First-principles data

Formula; Space group; Case; Theory; Remark; Result
Y2Ba3O6; No. 139; O self-interstitial, optimal growth conditions for forming the defect; r2SCAN with HSE06 band edges; further charges may be stable; energy of formation for net charge -2 with the electron chemical potential at the VBM 2.91 eV
monoclinic ZrO2; -; Co atom occupying a Zr lattice site, optimal growth conditions for forming the defect; r2SCAN with HSE06 band edges; -; energy of formation for net charge -3 with the electron chemical potential at the VBM 11.73 eV
half-Heusler BiPdLa; -; Sn atom occupying a Bi lattice site, optimal growth conditions for forming the defect; r2SCAN+rVV10 with HSE06 band edges; -; "energy of formation for net charge 0 with the electron chemical potential at the VBM 0.20 eV; energy of formation for net charge -1 with the electron chemical potential at the VBM 0.21 eV"
ZnCd2O3; No. 44; O vacancy defect, 2b position, fractional coordinates 0, 0.5, 0.72, optimal growth conditions for forming the defect; r2SCAN with HSE06 band edges; further charges may be stable; "energy of formation for net charge +2 with the electron chemical potential at the VBM -1.89 eV; energy of formation for net charge +1 with the electron chemical potential at the VBM -0.68 eV; energy of formation for net charge 0 with the electron chemical potential at the VBM 0.50 eV"
Sr3GaN3; P63/m; O on N's site, in the growth that favours it most; r2SCAN with HSE06 band edges; further charges may be stable; energy of formation for net charge 0 with the electron chemical potential at the VBM 0.72 eV
CdMgSi2P4; No. 82; H in an interstitial position, optimal growth conditions for forming the defect; r2SCAN with HSE06 band edges; -; "energy of formation for net charge +1 with the electron chemical potential at the VBM 0.32 eV; energy of formation for net charge -1 with the electron chemical potential at the VBM 3.40 eV"
heidornite (Na2Ca3B5O18S2H2Cl); -; La atom occupying a Ca lattice site, 8f position, fractional coordinates 0.09, 0.26, 0.6, synthesis conditions most favouring the defect; r2SCAN with HSE06 band edges; -; "energy of formation for net charge +1 with the electron chemical potential at the VBM -2.53 eV; energy of formation for net charge 0 with the electron chemical potential at the VBM 3.52 eV; energy of formation for net charge -1 with the electron chemical potential at the VBM 9.92 eV"
ZrS2; R-3m; Al on Zr's site, in the growth that favours it most; r2SCAN+rVV10 with HSE06 band edges; further charges may be stable; "energy of formation for net charge +1 with the electron chemical potential at the VBM 1.38 eV; energy of formation for net charge -1 with the electron chemical potential at the VBM 1.96 eV"
high-BaSi2O5; -; O vacancy defect, 4e position (0, 0.77, 0.25), grown under conditions most conducive to this defect; r2SCAN with HSE06 band edges; further charges may be stable; "energy of formation for net charge +2 with the electron chemical potential at the VBM -6.27 eV; energy of formation for net charge 0 with the electron chemical potential at the VBM 1.11 eV"
Al4SrO7; No. 15; La atom occupying a Sr lattice site, optimal growth conditions for forming the defect; r2SCAN with HSE06 band edges; further charges may be stable; energy of formation for net charge +1 with the electron chemical potential at the VBM -3.88 eV
scheelite-type VYO4; -; Mn atom occupying an Y lattice site, optimal growth conditions for forming the defect; r2SCAN with HSE06 band edges; -; "energy of formation for net charge +2 with the electron chemical potential at the VBM -0.33 eV; energy of formation for net charge +1 with the electron chemical potential at the VBM 0.03 eV; energy of formation for net charge -1 with the electron chemical potential at the VBM 3.29 eV"
PdGeO4; No. 12; Pd on the Ge site, assuming phase equilibrium with the bulk decomposition products; r2SCAN+rVV10 with HSE06 band edges; Its formation energy is below zero at every Fermi level, so either the crystal takes up this defect in bulk, or a competing phase that would limit it isn't listed; "energy of formation for net charge +1 with the electron chemical potential at the VBM -0.15 eV; energy of formation for net charge 0 with the electron chemical potential at the VBM -0.40 eV"
ordered Hf0.25Zr0.75O2; No. 121; Zr vacancy defect, 2b position, fractional coordinates 0, 0, 0.5, optimal growth conditions for forming the defect; r2SCAN with HSE06 band edges; -; "energy of formation for net charge +4 with the electron chemical potential at the VBM 0.37 eV; energy of formation for net charge +3 with the electron chemical potential at the VBM 1.27 eV; energy of formation for net charge +1 with the electron chemical potential at the VBM 4.19 eV; energy of formation for net charge 0 with the electron chemical potential at the VBM 5.99 eV; energy of formation for net charge -1 with the electron chemical potential at the VBM 7.90 eV; energy of formation for net charge -2 with the electron chemical potential at the VBM 10.25 eV"
ZrPO4F; No. 15; Al atom occupying a Zr lattice site, optimal growth conditions for forming the defect; r2SCAN with HSE06 band edges; further charges may be stable; "energy of formation for net charge 0 with the electron chemical potential at the VBM 1.91 eV; energy of formation for net charge -1 with the electron chemical potential at the VBM 3.74 eV"
MgCa4Si2N6; No. 70; O atom occupying a N lattice site, Wyck. 32h, x/a = 0.09, y/b = 0.37, z/c = 0.45, allowed chemical potentials that minimize the defect's E_f; r2SCAN with HSE06 band edges; further charges may be stable; "energy of formation for net charge +1 with the electron chemical potential at the VBM -1.23 eV; energy of formation for net charge -1 with the electron chemical potential at the VBM 6.14 eV"
AlLa3O6; No. 36; Al on the La site, 8b position, fractional coordinates 0.19, 0.39, 0.04, optimal growth conditions for forming the defect; r2SCAN with HSE06 band edges; -; "energy of formation for net charge +2 with the electron chemical potential at the VBM -0.08 eV; energy of formation for net charge +1 with the electron chemical potential at the VBM 1.38 eV; energy of formation for net charge 0 with the electron chemical potential at the VBM 2.61 eV; energy of formation for net charge -1 with the electron chemical potential at the VBM 7.36 eV; energy of formation for net charge -2 with the electron chemical potential at the VBM 12.28 eV"
SnCa2O4; No. 74; Ca vacancy defect, 4e position (0, 0.25, 0.61), grown under conditions most conducive to this defect; r2SCAN with HSE06 band edges; -; "energy of formation for net charge +4 with the electron chemical potential at the VBM 1.96 eV; energy of formation for net charge +2 with the electron chemical potential at the VBM 2.33 eV; energy of formation for net charge +1 with the electron chemical potential at the VBM 3.28 eV; energy of formation for net charge -1 with the electron chemical potential at the VBM 5.20 eV; energy of formation for net charge -2 with the electron chemical potential at the VBM 7.30 eV"
Ba2MgB2O6; No. 166; K atom occupying a Ba lattice site, optimal growth conditions for forming the defect; r2SCAN with HSE06 band edges; further charges may be stable; "energy of formation for net charge 0 with the electron chemical potential at the VBM 1.05 eV; energy of formation for net charge -1 with the electron chemical potential at the VBM 1.99 eV"
Na2BeSiO4; P21/c; Li on Be's site, in the growth that favours it most; r2SCAN with HSE06 band edges; further charges may be stable; "energy of formation for net charge +1 with the electron chemical potential at the VBM 2.09 eV; energy of formation for net charge 0 with the electron chemical potential at the VBM 1.10 eV; energy of formation for net charge -1 with the electron chemical potential at the VBM 3.20 eV"
MgTeO4; No. 13; Te self-interstitial, assuming phase equilibrium with the bulk decomposition products; r2SCAN with HSE06 band edges; -; "energy of formation for net charge +4 with the electron chemical potential at the VBM -3.16 eV; energy of formation for net charge +2 with the electron chemical potential at the VBM 1.42 eV; energy of formation for net charge +1 with the electron chemical potential at the VBM 4.81 eV; energy of formation for net charge 0 with the electron chemical potential at the VBM 8.37 eV"
bixbyite In2O3; No. 206; Mo atom occupying an In lattice site, Wyckoff 24d, x = 0.28, y = 0, z = 0.25, optimal growth conditions for forming this defect; r2SCAN with HSE06 band edges; further charges may be stable; "energy of formation for net charge +3 with the electron chemical potential at the VBM -6.62 eV; energy of formation for net charge +2 with the electron chemical potential at the VBM -4.86 eV"
SnAl4Se7; No. 7; Si atom occupying an Al lattice site, 2a site at x = 0, y = 0.06, z = 0, growth conditions giving the lowest defect formation energy; r2SCAN+rVV10 with HSE06 band edges; further charges may be stable; "energy of formation for net charge +1 with the electron chemical potential at the VBM -1.02 eV; energy of formation for net charge -1 with the electron chemical potential at the VBM 3.42 eV"
CaB4S7; Pmn21; B vacancy, site 4b at 0.25 0.17 0.39, in the growth that favours it most; r2SCAN with HSE06 band edges; further charges may be stable; "energy of formation for net charge +3 with the electron chemical potential at the VBM 0.27 eV; energy of formation for net charge +2 with the electron chemical potential at the VBM 0.49 eV; energy of formation for net charge +1 with the electron chemical potential at the VBM 1.18 eV; energy of formation for net charge 0 with the electron chemical potential at the VBM 2.32 eV; energy of formation for net charge -1 with the electron chemical potential at the VBM 3.28 eV; energy of formation for net charge -2 with the electron chemical potential at the VBM 4.99 eV"
MgCa2BaSi2O8; No. 147; N atom occupying an O lattice site, 6g site at (0.12, 0.35, 0.68), under growth conditions most favorable to the defect; r2SCAN with HSE06 band edges; -; "energy of formation for net charge +1 with the electron chemical potential at the VBM 0.94 eV; energy of formation for net charge 0 with the electron chemical potential at the VBM 2.29 eV; energy of formation for net charge -1 with the electron chemical potential at the VBM 4.88 eV"